The (100) surface plane of tetragonal PtPb3Bi (#136) (Bi-terminated, with Pb beneath) was studied in r2SCAN+rVV10, where its surface energy σ equals 0.52 J/m².
The (013) surface of BaSr2FeO5 (Immm) (ending in half a plane of FeO over O) was studied in r²SCAN, where its surface energy σ equals 0.82 J/m².
Within r²SCAN, the (201) surface of Pr2Pd2In (P4/mbm) (ending in Pd over Pr) is found to have a surface energy σ of 0.97 J/m².
Within r²SCAN, the (3-2-12) surface plane of rhombohedral CaBi3O6 (#148) (terminated by a half-occupied layer of O, with 2 O (out of 3 O), O (out of 3 O), a half-occupied layer of O and O beneath) is found to have a surface energy σ of 0.58 J/m².
The (130) surface of Cr2B (Fddd) was studied in r²SCAN, where its surface energy σ equals 3.24 J/m².
Within r²SCAN, the (100) surface of MgCoNi (Imma) is found to have a surface energy σ of 1.97 J/m².
Within r2SCAN+rVV10, the (011) surface plane of orthorhombic Ba3GaS4Br (#62) (Br-terminated, with Ba beneath) is found to have a surface energy σ of 0.50 J/m².
Within r2SCAN+rVV10, the (210) surface plane of half-Heusler hafnium nickel tin (spin-paired calculation) is found to have a surface energy σ of 2.46 J/m².
Within r²SCAN, the (310) surface plane of orthorhombic Rh3SnBi2 (#63) is found to have a surface energy σ of 1.01 J/m².
The (100) surface plane of orthorhombic iron diboride (#62) (terminated by 2 B, with Fe beneath) was studied in r²SCAN, where its surface energy σ equals 2.85 J/m².
Within r2SCAN+rVV10, the (011) surface plane of orthorhombic LaYbSe3 (#63) (Se-terminated, with Se, Se and La2Yb2 beneath) is found to have a surface energy σ of 0.69 J/m².
Within r²SCAN, the (110) surface plane of tetragonal AgMg2InTe4 (#121) is found to have a surface energy σ of 0.33 J/m².